Calculated properties

Crystal & Space group & Theory & PBEsol refractive index & Birefringence Δn calculated with PBEsol \\
\hline
Ba2V3O9 & P21 & PBEsol, on the structure from r2SCAN+U, of the electrons alone, at long wavelengths & 2.070 & 0.125 \\